r2SCAN meta-GGA run on YSiO (space group R-3m) finished: unit cell volume (hexagonal axes) = 309.8 Å³, number of atoms in the cell = 18
GFN1-xTB (tight binding) run on AlIn2P2As (space group I-4m2) finished: unit cell volume (12 atoms) = 297.2 Å³